Computed values

HSE06 predicts that the (11$\bar{2}$0) Sr$_{2}$CN$_{2}$F$_{2}$ surface in #164 (8.0 Å film) has a theoretical band gap of 3.8 eV.